formula	method	electron barrier from the first layer into the second [eV]	hole barrier from the first layer into the second [eV]	calculated first layer's gap [eV]	calculated second layer's gap [eV]
Ga0.25In0.75As/Ga0.375In0.625As (substrate: InP(110))	HSE06 + SOC	0.025	0.055	0.473	0.553